Simulation summary

Formula & Space group & Functional & Calculated band gap [eV] \\
\hline
Zr3NbFe8 & R3m & DFT-r2SCAN & 0.00 \\